Computed values

| compound | space group | theory | main component Vzz of the EFG tensor at Cl [×10²¹ V/m²] | asymmetry parameter η of the Cl EFG tensor | Cl quadrupolar coupling magnitude [MHz] | maximum chlorine nuclear quadrupole resonance (NQR) frequency [MHz] |
|---|---|---|---|---|---|---|
| GdAt2Cl | C2/m | r2SCAN+rVV10 | -3.65 | 0.56 | 7.21 | 3.79 |